Computed values

r2SCAN+rVV10 gives C30H44S4 (space group P-1) an electron effective mass at 3° from the a axis of 6.4 m0 and an electron m* at 4° relative to the c axis of 36 m0.
r2SCAN+rVV10 predicts that Rb2TlPuCl6 (space group P21/c) has an electron effective mass along [010] of 25 m0, a conduction-band effective mass normal to the (001) plane of 34 m0 and an electron mass parallel to the a-axis of 37 m0.
r2SCAN+rVV10 predicts that CsSrP (space group P4/nmm) has a conduction-band effective mass parallel to the ab plane of 0.43 m0 and an effective electron mass in the c direction of 0.91 m0.
r2SCAN predicts that magnesium hexafluorostannate (space group R-3) has a conduction-band effective mass parallel to the ab plane of 0.70 m0 and an effective electron mass in the c direction of 0.65 m0.
r2SCAN+rVV10 predicts that CsRbHgBr4 (space group P21/m) has an electron effective mass along [010] of 0.40 m0, an electron m* at 9° relative to the c axis of 0.55 m0 and an electron effective mass m* along a direction tilted 9° from the reciprocal axis a* of 0.73 m0.
r2SCAN+rVV10 gives Cs2Bi2ZnS5 (space group Pnma) an effective electron mass in the c direction of 0.23 m0, an electron effective mass along [010] of 0.78 m0 and an electron mass parallel to the a-axis of 48 m0.
r2SCAN+rVV10 predicts that C26H18Cl6N2O2 (space group P-1) has an effective mass mn* for electrons 19° away from [10−1] of 18 m0.
r2SCAN gives Ba4Ti11O26 (space group P1) an electron mass parallel to the a-axis of 1.2 m0 and an electron effective mass at 9° from the normal to the ac plane of 19 m0.
r2SCAN predicts that KCu2H3Se2O10 (space group C2/m) has an electron effective mass along [010] of 5.1 m0, an electron effective mass at 15° from the normal to the ab plane of 7.6 m0 and an electron effective mass at 15° from the a axis of 25 m0.
r2SCAN predicts that RbBiZnF6 (space group P-31c) has a conduction-band effective mass parallel to the ab plane of 1.1 m0 and an effective electron mass in the c direction of 1.4 m0.
r2SCAN+U gives CuFe2(PO4)3 (space group R-3c) a conduction-band effective mass parallel to the ab plane of 6.0 m0 and an effective electron mass in the c direction of 3.0 m0.
r2SCAN+rVV10 gives K2Pb2TeS2 (space group C2/m) an electron m* at 14° relative to the c axis of 0.29 m0, an electron effective mass m* along a direction tilted 14° from the reciprocal axis a* of 0.68 m0 and an electron effective mass along [010] of 1.1 m0.